Computed values

We ran r²SCAN on La1 Pd1 Si1 (#109) and found that its Tc with μ* = 0.10 is 5.8 K and its Tc with μ* = 0.16 is 3.0 K.